Simulation summary

WCl6 [P-3m1] | r2SCAN+rVV10 | binding energy per atom relative to free atoms (SOC included): 3.35 eV/atom